| Crystal | Symmetry | Case | Theory | Remark | Result | experimental value |
|---|---|---|---|---|---|---|
| double perovskite Sr<sub>2</sub>YSbO<sub>6</sub> | - | O vacancy (V<sub>O</sub>), site 4e at 0.19 0.02 0.27 | HSE06 | further charges may be stable | transition level ε(+2/+1) measured from the VBM 2.82 eV; transition level ε(+2/+1) measured down from the CBM 2.95 eV; transition level ε(+1/0) measured from the VBM 2.83 eV; transition level ε(+1/0) measured down from the CBM 2.94 eV | - |
| InAl<sub>2</sub>Sb<sub>3</sub> | #9 | H at an interstitial site (H<sub>i</sub>) | HSE06 | - | transition level ε(+1/-1) measured from the VBM 0.69 eV; transition level ε(+1/-1) measured down from the CBM 0.93 eV | - |
| strontium germanate (SrGeO<sub>3</sub>) | #2 | O vacancy (V<sub>O</sub>), site 2i at 0.04 0.41 0.4 | r2SCAN with HSE06 band edges | further charges may be stable | transition level ε(+2/0) measured from the VBM 2.32 eV; transition level ε(+2/0) measured down from the CBM 2.93 eV | - |
| delafossite YCuO2 | R-3m | C on O's site | r2SCAN with HSE06 band edges | - | transition level ε(+4/+3) measured from the VBM 0.29 eV; transition level ε(+4/+3) measured down from the CBM 3.63 eV; transition level ε(0/-1) measured from the VBM 2.19 eV; transition level ε(0/-1) measured down from the CBM 1.72 eV; transition level ε(-1/-2) measured from the VBM 2.88 eV; transition level ε(-1/-2) measured down from the CBM 1.03 eV | - |
| h-BN | P63/mmc | Be on B's site | HSE06 | - | transition level ε(0/-1) measured from the VBM 0.69 eV; transition level ε(0/-1) measured down from the CBM 4.87 eV | BN (cubic (zincblende), F-43m): defect level above the valence band = 0.23 eV (single crystal, for Be, acceptor, activation energy from electrical properties); BN (zinc blende, F-43m): defect level above the valence band = 0.3 eV (for Be, acceptor, activation energy, electrical measurements) |
| ordered CuIn<sub>0.5</sub>Al<sub>0.5</sub>Te<sub>2</sub> | #82 | In-on-Cu antisite (In<sub>Cu</sub>), site 2c at 0 0.5 0.25 | HSE06 | further charges may be stable | transition level ε(+2/0) measured from the VBM 0.89 eV; transition level ε(+2/0) measured down from the CBM 0.66 eV | - |
| beta-silicon nitride | - | P-C pair (P<sub>Si</sub>–C<sub>Si</sub>) | HSE06 | C_Si–P_Si(-5) can rearrange into a lower defect; C_Si–P_Si(-5) has rearranged away from the named sites; the host may rearrange around C_Si–P_Si(-5); C_Si–P_Si(-5) may not be converged; some electrons of C_Si–P_Si(-5) may be the host's own | transition level ε(-3/-5) measured from the VBM 5.30 eV; transition level ε(-3/-5) measured down from the CBM 0.48 eV | - |
| Ba<sub>2</sub>BiInS<sub>5</sub> | #36 | H at an interstitial site (H<sub>i</sub>) | r2SCAN+rVV10 with HSE06 band edges | - | transition level ε(+1/-1) measured from the VBM 1.69 eV; transition level ε(+1/-1) measured down from the CBM 0.59 eV | - |
| 21R-silicon carbide | - | C-site N (N<sub>C</sub>), site 3a at 0 0 0.13 | r2SCAN with HSE06 band edges | - | transition level ε(+1/0) measured from the VBM 2.67 eV; transition level ε(+1/0) measured down from the CBM 0.07 eV | SiC (21R, R3m): defect level below the conduction band = 0.04 eV (single crystal, for N, donor, thermal ionization energy at nitrogen concentration about 3e18 cm-3) |
| defect chalcopyrite HgAl2Se4 | I-4 | Li on Hg's site | r2SCAN with HSE06 band edges | further charges may be stable | transition level ε(0/-1) measured from the VBM 0.69 eV; transition level ε(0/-1) measured down from the CBM 1.72 eV | - |
| KNa<sub>2</sub>P<sub>3</sub>O<sub>9</sub> | #2 | Na-site Tb (Tb<sub>Na</sub>), site 2i at 0.23 0.93 0.83 | HSE06 | further charges may be stable; 4f levels left out | transition level ε(+2/+1) measured from the VBM 5.24 eV; transition level ε(+2/+1) measured down from the CBM 1.92 eV | - |
| AgCu<sub>2</sub>SbS<sub>4</sub> | #121 | Cu-site Cr (Cr<sub>Cu</sub>) | r2SCAN with HSE06 band edges | further charges may be stable | transition level ε(0/-1) measured from the VBM 0.02 eV; transition level ε(0/-1) measured down from the CBM 0.69 eV | - |
| ordered In<sub>0.125</sub>Ga<sub>0.875</sub>As | #216 | In-site Mg (Mg<sub>In</sub>) | DD-RSH-CAM | - | transition level ε(0/-1) measured from the VBM 0.03 eV; transition level ε(0/-1) measured down from the CBM 1.16 eV | - |
| NaCl-type magnesium selenide | - | Mg-site Al (Al<sub>Mg</sub>) | r2SCAN with HSE06 band edges | - | transition level ε(+1/0) measured from the VBM 2.47 eV; transition level ε(+1/0) measured down from the CBM 0.18 eV | - |
| zinc-blende InP | F-43m | vacancy of In next to a vacancy of P | HSE06 | v_In–v_P(+2) can rearrange into a lower defect; at or just beyond a band edge in HSE06 | transition level ε(+2/+1) measured from the VBM -0.05 eV; transition level ε(+2/+1) measured down from the CBM 1.40 eV | - |
| monocalcium aluminate (CaAl<sub>2</sub>O<sub>4</sub>) | #14 | Ca-on-Al antisite (Ca<sub>Al</sub>), site 4e at 0.3 0.1 0.89 | r2SCAN with HSE06 band edges | - | transition level ε(+1/-1) measured from the VBM 1.90 eV; transition level ε(+1/-1) measured down from the CBM 4.36 eV | - |
| Ba<sub>2</sub>In<sub>5</sub>P<sub>5</sub> | #62 | P-site O (O<sub>P</sub>), site 4c at 0.38 0.25 0.51 | r2SCAN+rVV10 with HSE06 band edges | - | transition level ε(+1/-1) measured from the VBM 0.38 eV; transition level ε(+1/-1) measured down from the CBM 0.48 eV | - |
| C4H4CaO6 | C2/c | C vacancy, site 8f at 0.17 0.19 0.78 | HSE06 | - | transition level ε(+2/0) measured from the VBM 1.43 eV; transition level ε(+2/0) measured down from the CBM 4.88 eV | - |
| low quartz (silica) | - | Cu-Ga pair (Cu<sub>i</sub>–Ga<sub>Si</sub>) | HSE06 | the host may rearrange around Ga_Si–Cu_i(-2) | transition level ε(0/-2) measured from the VBM 6.71 eV; transition level ε(0/-2) measured down from the CBM 1.08 eV | - |
| scandium oxychloride (ScOCl) | #59 | Cl-site Se (Se<sub>Cl</sub>) | r2SCAN+rVV10 with HSE06 band edges | further charges may be stable | transition level ε(+1/0) measured from the VBM 1.86 eV; transition level ε(+1/0) measured down from the CBM 4.14 eV; transition level ε(0/-1) measured from the VBM 3.00 eV; transition level ε(0/-1) measured down from the CBM 3.00 eV | - |
| amorphous Sc2O3 | - | C on O's site, mean over sites | r2SCAN | the same calculation in HSE06 failed its lab check; a learned potential made the glass | transition level ε(+2/+1) measured from the VBM 2.21 eV; transition level ε(+1/0) measured from the VBM 2.54 eV; transition level ε(0/-1) measured from the VBM 2.65 eV; transition level ε(-1/-2) measured from the VBM 2.51 eV; transition level ε(+2/0) measured from the VBM 2.37 eV; transition level ε(+1/-1) measured from the VBM 2.59 eV | - |
| niobium oxytrifluoride (NbOF<sub>3</sub>) | #63 | F vacancy (V<sub>F</sub>), site 8g at 0.22 0.29 0.25 | DD-RSH-CAM | further charges may be stable | transition level ε(+1/0) measured from the VBM 5.24 eV; transition level ε(+1/0) measured down from the CBM 0.61 eV | - |
| monoclinic Cu<sub>2</sub>SiS<sub>3</sub> | - | Cu self-interstitial (Cu<sub>i</sub>) | HSE06 | - | transition level ε(+1/-1) measured from the VBM 1.76 eV; transition level ε(+1/-1) measured down from the CBM 0.69 eV | - |
| rhombohedral Ba<sub>2</sub>BiSbO<sub>6</sub> | - | Sb-site Si (Si<sub>Sb</sub>) | HSE06 | - | transition level ε(+1/-1) measured from the VBM 0.66 eV; transition level ε(+1/-1) measured down from the CBM 2.20 eV | - |
| beta-tin selenide | - | Sn self-interstitial (Sn<sub>i</sub>) | HSE06 | further charges may be stable; By its imaginary polar vibration the perfect crystal would distort at 0 K, and these numbers are for the undistorted form | transition level ε(+2/+1) measured from the VBM 0.48 eV; transition level ε(+2/+1) measured down from the CBM 0.00 eV; transition level ε(+1/0) measured from the VBM 0.48 eV; transition level ε(+1/0) measured down from the CBM 0.00 eV | - |
| BaB<sub>2</sub>Se<sub>4</sub> | #9 | Ba-site K (K<sub>Ba</sub>) | DD-RSH-CAM | further charges may be stable | transition level ε(0/-1) measured from the VBM 0.55 eV; transition level ε(0/-1) measured down from the CBM 2.89 eV | - |
| Se<sub>2</sub>S | #5 | H at an interstitial site (H<sub>i</sub>) | HSE06 | - | transition level ε(+1/0) measured from the VBM 0.66 eV; transition level ε(+1/0) measured down from the CBM 1.39 eV; transition level ε(0/-1) measured from the VBM 1.24 eV; transition level ε(0/-1) measured down from the CBM 0.81 eV | - |
| Sr<sub>3</sub>B<sub>2</sub>S<sub>6</sub> | #15 | Sr-site Mn (Mn<sub>Sr</sub>), site 8f at 0.16 0.49 0.59 | r2SCAN with HSE06 band edges | - | transition level ε(0/-1) measured from the VBM 2.38 eV; transition level ε(0/-1) measured down from the CBM 0.92 eV; transition level ε(-1/-2) measured from the VBM 3.13 eV; transition level ε(-1/-2) measured down from the CBM 0.17 eV | - |
| yttrium carbodiimide (Y<sub>2</sub>(CN<sub>2</sub>)<sub>3</sub>) | #12 | N-site Si (Si<sub>N</sub>), site 4i at 0.31 0 0.67 | HSE06 | further charges may be stable | transition level ε(+3/+2) measured from the VBM 1.79 eV; transition level ε(+3/+2) measured down from the CBM 1.78 eV; transition level ε(+2/+1) measured from the VBM 1.89 eV; transition level ε(+2/+1) measured down from the CBM 1.68 eV; transition level ε(+1/-1) measured from the VBM 2.34 eV; transition level ε(+1/-1) measured down from the CBM 1.22 eV | - |
| HfAs<sub>8</sub>O<sub>18</sub> | #15 | O-site N (N<sub>O</sub>), site 8f at 0.05 0.46 0.15 | r2SCAN with HSE06 band edges | - | transition level ε(+1/0) measured from the VBM 1.22 eV; transition level ε(+1/0) measured down from the CBM 3.92 eV; transition level ε(0/-1) measured from the VBM 1.66 eV; transition level ε(0/-1) measured down from the CBM 3.48 eV | - |
| ordered Cd<sub>0.875</sub>Zn<sub>0.125</sub>Te | #216 | Cd-site In (In<sub>Cd</sub>), site 4a at 0 0 0 | DD-RSH-CAM | further charges may be stable | transition level ε(+1/0) measured from the VBM 2.00 eV; transition level ε(+1/0) measured down from the CBM 0.01 eV | - |
| ordered Ga<sub>0.875</sub>Al<sub>0.125</sub>Sb | #216 | Sb vacancy (V<sub>Sb</sub>), site 16e at 0.37 0.37 0.37 | HSE06 | further charges may be stable | transition level ε(+1/-1) measured from the VBM 0.50 eV; transition level ε(+1/-1) measured down from the CBM 0.42 eV; transition level ε(-1/-3) measured from the VBM 0.55 eV; transition level ε(-1/-3) measured down from the CBM 0.38 eV | - |